crystal	space group	functional	offset of the lowest direct gap above the band gap, calculated with the optimally tuned hybrid [eV]
AlWO4	C2/m	an optimally tuned hybrid (PBE-based, with a spin-orbit correction)	0.05